First-principles data

As4BiLa5 (R-3m) by DFT-PBEsol → conventional cell volume (hexagonal axes) 891.7 Å³, number of formula units Z 3
copper telluride Cu3Te2 (R32) by MS-B86bl → conventional cell volume (hexagonal axes) 289.3 Å³, number of formula units Z 3
O4SiTe (Pnma) by hybrid DFT (HSE06) → conventional cell volume 369.1 Å³, number of atoms in the cell 24
CaHg22Mg8RuSe32 (P-42m) by r2SCAN+rVV10 → conventional cell volume (64 atoms) 1801 Å³, volume per atom 28.14 Å³